Simulation summary

| Formula | Space group | Theory | Refractive index for light polarized perpendicular to the c axis | nc |
|---|---|---|---|---|
| BaSeS2 | P-421m | r2SCAN and r2SCAN+rVV10 | 2.531 | 2.466 |